{"compound": "Co2(SO4)3", "space_group": "Pbcn, No. 60", "method": "r2SCAN+U", "volume [Å³ per atom]": 12.2}
{"compound": "Sr2MnSnO6", "space_group": "Fm-3m", "method": "r2SCAN+U", "electrons per atom (filled shells, O 2p)": 5.2, "band centre from the valence band top (filled shells, O 2p) [eV]": -2.24}
{"compound": "SrMgHfZrSb4", "space_group": "P-1, No. 2", "method": "DFT-r2SCAN", "energy of formation [eV per atom]": -0.70}
{"compound": "Sc5Ga3", "space_group": "P63/mcm", "method": "DFT-r2SCAN", "states at the Fermi level per eV per atom of its element (Sc 3d)": 1.21, "states at the Fermi level per eV per atom of its element (Ga 4s)": 0.011, "states at the Fermi level per eV per atom of its element (Ga 4p)": 0.65}